DFT results

- AlAs, under 6 GPa pressure: LDA macroscopic Grüneisen parameter at 300 K 0.219, constant-pressure heat capacity (Cp) at 300 K 43.08 J/(mol K), 298.15 K entropy 53.54 J/(mol K); vs observed: AlAs (F-43m) at ambient pressure: Grüneisen parameter = 0.66 (high-temperature value, thermal expansion), heat capacity = 46.8 J/(mol K) (300 K, listed as cv), standard entropy = 60.25 J/(mol K) (298.15 K)
- TiSi2O6 [C2]: r2SCAN macroscopic Grüneisen parameter at 300 K 0.463, constant-pressure heat capacity (Cp) at 300 K 142.83 J/(mol K), 298.15 K entropy 147.24 J/(mol K)